DFT results

scheelite-type HfSiO4 (space group No. 88), -2.4% (110) biaxial strain by GGA-PBEsol -> lowest optical phonon at the zone centre (negative if imaginary) 149.9 cm⁻¹, mean electronic relative permittivity 4.371, long-wavelength refractive index (mean over directions) 2.091; vs experiment: unstrained HfSiO4 (phase not stated): electronic permittivity 3.8
Cu2ZnSiS2Se2 (space group No. 42), -1% (001) biaxial strain by HSE -> lowest optical phonon at the zone centre (negative if imaginary) 72.08 cm⁻¹